Calculated properties

Sc3HfZn2 [P4/mmm] by DFT (r2SCAN) → energy above hull 44 meV/atom, cohesive energy 3.80 eV/atom, states at Fermi level 0.86 per eV per atom, unenhanced Sommerfeld coefficient 12.18 mJ/(mol K²), density 6.11 g/cm³, formation energy with spin-orbit coupling -0.241 eV/atom
Ni15Al4Sb [P4/mmm] by DFT (r2SCAN) → energy above hull 7 meV/atom, cohesive energy 4.69 eV/atom, states at Fermi level 0.53 per eV per atom, unenhanced Sommerfeld coefficient 24.8 mJ/(mol K²), density 8.17 g/cm³, formation energy with spin-orbit coupling -0.357 eV/atom
Ba6AgTe2I3 [C2/m] by r2SCAN+rVV10 → energy above hull 22 meV/atom, cohesive energy 3.69 eV/atom, states at Fermi level 0.32 per eV per atom, unenhanced Sommerfeld coefficient 8.9 mJ/(mol K²), density 5.06 g/cm³, formation energy with spin-orbit coupling -1.524 eV/atom
ZrW4Mo5 [P4/mmm] by DFT (r2SCAN) → energy above hull 31 meV/atom, cohesive energy 6.59 eV/atom, states at Fermi level 0.45 per eV per atom, unenhanced Sommerfeld coefficient 10.5 mJ/(mol K²), density 13.32 g/cm³, formation energy with spin-orbit coupling -0.005 eV/atom
Mg3Ag4In [P4/mmm] by DFT (r2SCAN) → energy above hull 1 meV/atom, cohesive energy 2.56 eV/atom, states at Fermi level 0.23 per eV per atom, unenhanced Sommerfeld coefficient 4.40 mJ/(mol K²), density 7.00 g/cm³
Mg2PdAu2 [C2/m] by DFT (r2SCAN) → energy above hull 54 meV/atom, cohesive energy 3.42 eV/atom, states at Fermi level 0.24 per eV per atom, unenhanced Sommerfeld coefficient 2.85 mJ/(mol K²), density 10.9 g/cm³, formation energy with spin-orbit coupling -0.558 eV/atom
Eu2Pd3Si [R-3m] by DFT (r2SCAN) → energy above hull 17 meV/atom, cohesive energy 4.35 eV/atom, states at Fermi level 0.61 per eV per atom, unenhanced Sommerfeld coefficient 8.64 mJ/(mol K²), density 9.49 g/cm³
Sc6Ge5 [Ibam] by DFT (r2SCAN) → energy above hull 34 meV/atom, cohesive energy 4.85 eV/atom, states at Fermi level 0.50 per eV per atom, unenhanced Sommerfeld coefficient 13.0 mJ/(mol K²), density 4.85 g/cm³
ScPtSi2 [Cmcm] by DFT (r2SCAN) → energy above hull 50 meV/atom, cohesive energy 5.67 eV/atom, states at Fermi level 0.35 per eV per atom, unenhanced Sommerfeld coefficient 3.32 mJ/(mol K²), density 7.42 g/cm³, formation energy with spin-orbit coupling -0.901 eV/atom
Ca6Pd5Sn [Immm] by DFT (r2SCAN) → energy above hull 72 meV/atom, cohesive energy 3.66 eV/atom, states at Fermi level 0.41 per eV per atom, unenhanced Sommerfeld coefficient 11.5 mJ/(mol K²), density 5.47 g/cm³, formation energy with spin-orbit coupling -0.636 eV/atom
ScHfTa2C4 [P2/m] by DFT (r2SCAN) → energy above hull 0.0 meV/atom, cohesive energy 8.00 eV/atom, states at Fermi level 0.19 per eV per atom, unenhanced Sommerfeld coefficient 3.52 mJ/(mol K²), density 11.25 g/cm³, formation energy with spin-orbit coupling -0.901 eV/atom
Ca2LaAg3 [Cmmm] by DFT (r2SCAN) → energy above hull 25 meV/atom, cohesive energy 3.06 eV/atom, states at Fermi level 0.67 per eV per atom, unenhanced Sommerfeld coefficient 9.54 mJ/(mol K²), density 5.80 g/cm³
PtAuZn2 [Cmmm] by DFT (r2SCAN) → energy above hull 24 meV/atom, cohesive energy 3.42 eV/atom, states at Fermi level 0.26 per eV per atom, unenhanced Sommerfeld coefficient 2.44 mJ/(mol K²), density 14.63 g/cm³, formation energy with spin-orbit coupling -0.399 eV/atom
Hf2AuC [R-3m] by DFT (r2SCAN) → energy above hull 51 meV/atom, cohesive energy 6.73 eV/atom, states at Fermi level 0.47 per eV per atom, unenhanced Sommerfeld coefficient 4.44 mJ/(mol K²), density 14.3 g/cm³, formation energy with spin-orbit coupling -0.804 eV/atom
Co3Ir [Pm-3m] by DFT (r2SCAN) → energy above hull 18 meV/atom, cohesive energy 5.31 eV/atom, states at Fermi level 0.80 per eV per atom, unenhanced Sommerfeld coefficient 7.52 mJ/(mol K²), density 12.71 g/cm³, formation energy with spin-orbit coupling 0.018 eV/atom
Zr6Ir7Ga16 [Fm-3m] by DFT (r2SCAN) → energy above hull 54 meV/atom, cohesive energy 5.14 eV/atom, states at Fermi level 0.49 per eV per atom, unenhanced Sommerfeld coefficient 33.6 mJ/(mol K²), density 10.64 g/cm³, formation energy with spin-orbit coupling -0.667 eV/atom